compound & symmetry & method & result \\
\hline
Hf2ReMn3 & R-3m & optPBE-vdW & cell volume (hexagonal axes) 272.1 Å³; number of formula units Z 3; volume per atom 15.12 Å³ \\
Sb$_3$Te & #25 & r²SCAN+rVV10 & cell volume 121.4 Å³; number of formula units Z 1 \\
NaRhTe$_2$ & #166 & HSE06 & cell volume (hexagonal axes) 302.6 Å³; number of formula units Z 3; volume per atom 25.22 Å³ \\
InPd$_4$BiSb$_2$ & #1 & PET-OMat-S (machine-learned potential) & cell volume 344.0 Å³; number of atoms in the cell 16; volume per atom 21.50 Å³ \\
Sn$_2$PtS$_2$Se$_4$ & #156 & rev-vdW-DF2 & cell volume 208.7 Å³; number of atoms in the cell 9 \\
ZrPt & #129 & r2SCAN & cell volume (4 atoms) 77.16 Å³ \\
La$_2$CuAu$_3$Ge$_4$ & #115 & r2SCAN & cell volume 204.4 Å³; number of formula units Z 1; volume per atom 20.44 Å³ \\
Hg$_3$As$_2$I$_2$ & #12 & vdW-DF2 & cell volume (14 atoms) 527.6 Å³ \\
Tl$_2$Ga$_2$SSe$_3$ & #156 & MACE-MPA-0+D3(BJ) (machine-learned potential) & cell volume 211.5 Å³; number of formula units Z 1 \\
Ni$_2$Pt$_7$ & #69 & EAM (force field) & cell volume (36 atoms) 504.7 Å³; volume per atom 14.02 Å³ \\
LaMoBO$_6$ & #4 & r2SCAN & cell volume 694.4 Å³; number of formula units Z 6; volume per atom 12.86 Å³ \\
In4AlP5 & R3m & optB88-vdW & cell volume (hexagonal axes, 30 atoms) 772.0 Å³ \\
BaLaCuS$_2$Se & #63 & PET-MAD-S 1.6 (machine-learned potential) & cell volume (24 atoms) 641.3 Å³ \\
CsB$_3$S$_5$ & #1 & AM05 & cell volume (Z = 1) 210.7 Å³ \\
Ta$_2$RuRh & #225 & PET-OMAD-S (machine-learned potential) & cell volume (Z = 4) 248.9 Å³; volume per atom 15.56 Å³ \\
LiGaSe$_2$ & #8 & PET-OMat-S+D3(BJ) (machine-learned potential) & cell volume (Z = 2) 181.4 Å³ \\
Yb$_2$GdIn$_3$ & #164 & PBEsol & cell volume 156.1 Å³; number of formula units Z 1; volume per atom 26.02 Å³ \\
RbCuAu$_2$ & #191 & r²SCAN+rVV10 & cell volume 108.5 Å³; number of formula units Z 1 \\
PbCdCl$_4$ & #123 & optB88-vdW & cell volume (Z = 1) 155.2 Å³; volume per atom 25.87 Å³ \\
Co5Ge3 & P63/mcm & r2SCAN & cell volume (16 atoms) 194.4 Å³ \\
VFePt$_2$ & #123 & r2SCAN & cell volume 56.52 Å³; number of atoms in the cell 4 \\
LaCuGe$_3$ & #107 & r2SCAN & cell volume 196.9 Å³; number of formula units Z 2 \\
In3MoO6 & Ia-3 & r2SCAN & cell volume (80 atoms) 1031 Å³; volume per atom 12.89 Å³ \\
GeSi$_4$ & #166 & PET-OMAD-S (machine-learned potential) & cell volume (hexagonal axes) 614.6 Å³; number of formula units Z 6 \\
Li2Sn2Ge & P4/mbm & r2SCAN & cell volume 208.9 Å³; number of formula units Z 2; volume per atom 20.89 Å³ \\
Y$_2$Cu$_3$ & #63 & r2SCAN & cell volume (Z = 4) 392.2 Å³ \\
Sn & P6/mmm & r2SCAN & cell volume (1 atom) 27.56 Å³ \\
TiPt$_5$P & #123 & r2SCAN & cell volume (7 atoms) 106.4 Å³ \\
dolomite-type CdMgC2O6 & R-3 & OFR2 & cell volume (hexagonal axes) 307.8 Å³; number of formula units Z 3; volume per atom 10.26 Å³ \\
Be$_2$Ge$_2$PSbAs$_2$ & #5 & r2SCAN & cell volume 327.5 Å³; number of atoms in the cell 16 \\
Si$_4$GeSn$_3$ & #8 & PET-OMat-S (machine-learned potential) & cell volume 419.6 Å³; number of formula units Z 2 \\
MoNi$_7$ & #38 & SevenNet-l3i5 (machine-learned potential) & cell volume 180.5 Å³; number of atoms in the cell 16 \\